DFT results

Sr6Bi2O9 (space group P2) was studied in DFT (r2SCAN), where its conventional cell volume equals 312.3 Å³ and its number of formula units Z equals 1.

Within MACE-MPA-0 (machine-learned potential), MgSiO3 (space group C2/m) is found to have a conventional cell volume of 188.6 Å³, a number of atoms in the cell of 20 and a volume per atom of 9.432 Å³.

C15 NbCr2 (space group Fd-3m) was studied in DFT (PBEsol), where its conventional cell volume (24 atoms) equals 324.0 Å³.

Cs3TaO8 (space group I-42m) was studied in PET-OMAD-S (machine-learned potential), where its conventional cell volume equals 442.7 Å³, its number of formula units Z equals 2 and its volume per atom equals 18.45 Å³.

K2SiO3 (space group P21/c) was studied in DFT (r2SCAN), where its conventional cell volume (72 atoms) equals 1202 Å³ and its volume per atom equals 16.69 Å³.

Within CHGNet 0.3.0 (machine-learned potential), Hg7O3Cl2 (space group Pbcm) is found to have a conventional cell volume of 1222 Å³ and a number of formula units Z of 4.

InBN2 (space group P3m1) was studied in DFT (r2SCAN), where its conventional cell volume equals 42.24 Å³ and its number of atoms in the cell equals 4.

Within DFT (PBEsol), Sc3Zr2TiCo6 (space group Cmmm) is found to have a conventional cell volume (24 atoms) of 352.8 Å³.

Within SevenNet-l3i5 (machine-learned potential), Co3Ni2Pd (space group P-3m1) is found to have a conventional cell volume (Z = 1) of 70.25 Å³ and a volume per atom of 11.71 Å³.

Within DFT (r2SCAN), In2Ga4O9 (space group P63/mcm) is found to have a conventional cell volume of 330.6 Å³ and a number of formula units Z of 2.

Zr4C3N (space group Pm-3m) was studied in DFT (PBEsol), where its conventional cell volume equals 99.93 Å³ and its number of atoms in the cell equals 8.

Within DFT (r2SCAN), ScRu2C2 (space group P-3m1) is found to have a conventional cell volume (Z = 1) of 59.75 Å³.

Cs2C12(C2O4) (space group P-1) was studied in r²SCAN+rVV10, where its conventional cell volume (20 atoms) equals 300.6 Å³.

Within DFT (r2SCAN), Ca2BiH2 (space group I4/mmm) is found to have a conventional cell volume of 196.0 Å³, a number of atoms in the cell of 10 and a volume per atom of 19.60 Å³.

Na2CuO2 (space group Immm) was studied in DFT (PBE), where its conventional cell volume equals 135.6 Å³ and its number of formula units Z equals 2.

Ba2HfZrO6 (space group Fm-3m) was studied in DFT (r2SCAN), where its conventional cell volume equals 586.3 Å³ and its number of formula units Z equals 4.

ZnTe (space group P63/mmc) was studied in MACE-MPA-0 (machine-learned potential), where its conventional cell volume (4 atoms) equals 96.70 Å³.

tetragonal CrB (space group I41/amd) was studied in MACE-MPA-0 (machine-learned potential), where its conventional cell volume equals 131.5 Å³ and its number of formula units Z equals 8.

Within DFT (r2SCAN), GdAu (space group Pm-3m) is found to have a conventional cell volume of 47.42 Å³ and a number of atoms in the cell of 2.

Bi5SiS5 (space group C2/m) was studied in PET-OMat-S (machine-learned potential), where its conventional cell volume equals 598.2 Å³ and its number of atoms in the cell equals 22.

Within DFT (PBEsol), NiAs-type TiTe is found to have a conventional cell volume (4 atoms) of 81.60 Å³ and a volume per atom of 20.40 Å³.

Pt4BiSb3Se4 (space group Cm) was studied in DFT (r2SCAN), where its conventional cell volume equals 549.6 Å³ and its number of formula units Z equals 2.

Mg3Cr8SbF48 (space group P-1) was studied in r²SCAN+U+rVV10, where its conventional cell volume equals 721.8 Å³, its number of formula units Z equals 1 and its volume per atom equals 12.03 Å³.

Within DFT (r2SCAN), RuPb (space group Pm-3m) is found to have a conventional cell volume (Z = 1) of 36.27 Å³.

Within DFT (LDA), CsInCdBr6 (space group P312) is found to have a conventional cell volume of 323.8 Å³ and a number of formula units Z of 1.

Within DFT (PBEsol), Ti (space group P6/mmm) is found to have a conventional cell volume (3 atoms) of 49.34 Å³.

Li2Mo2O5(SeO3)2 (space group Pmn21) was studied in hybrid DFT (HSE06), where its conventional cell volume equals 2703 Å³, its number of formula units Z equals 12 and its volume per atom equals 13.25 Å³.

Cs6InAs3 (space group P21/m) was studied in MACE-MPA-0+D3(BJ) (machine-learned potential), where its conventional cell volume equals 781.2 Å³, its number of formula units Z equals 2 and its volume per atom equals 39.06 Å³.

K3Sc7Zr3S15 (space group Cm) was studied in DFT (r2SCAN), where its conventional cell volume equals 1271 Å³ and its number of atoms in the cell equals 56.

Within r²SCAN+U, Na2InPuBr6 (space group R3) is found to have a conventional cell volume (hexagonal axes) of 1023 Å³ and a number of atoms in the cell of 30.

ordered K0.5Li0.5Br (space group Fd-3m) was studied in r²SCAN+rVV10, where its conventional cell volume equals 1738 Å³ and its number of atoms in the cell equals 64.

BaScZn2 (space group P4/mmm) was studied in DFT (r2SCAN), where its conventional cell volume (Z = 1) equals 98.49 Å³.